DFT results

Q: What does MS0 give for TiWSi (space group I4mm, no. 107)?
A: The DOS within ~0.2 eV of EF is 0.442 states/eV per atom and the average vF is 3.767 10⁵ m/s.

Task: estimate the HSE12s result for Ti6InSn2 (space group P-62m).
Answer: DOS within ~0.2 eV of EF 0.567 states/eV per atom

Q: What does LDA give for MoIrCo₅Al (space group Amm2, no. 38) (ε_biax = -1.5% in the (100) plane, all other strains zero) (remark: doubtful: the average over energy may be far from the value at the Fermi level itself, and can even change the other way)?
A: The DOS within ~0.2 eV of EF is 1.197 states/eV per atom.

Q: What does PBEsol give for MoSiC2 (space group P3m1)?
A: The DOS within ~0.2 eV of EF is 0.422 states/eV per atom, the Voigt–Reuss–Hill shear modulus is 84.86 GPa, the Young's modulus (Voigt–Reuss–Hill average) is 226.7 GPa, the elastic stiffness coefficient c11 is 344.0 GPa, the elastic stiffness coefficient c12 is 157.9 GPa and the elastic stiffness coefficient c13 is 152.0 GPa.